LiNaS (P4/nmm) by r²SCAN → minimum lithium–sulfur bond distance d_min 2.45 Å, minimum sodium–sulfur bond distance d_min 2.81 Å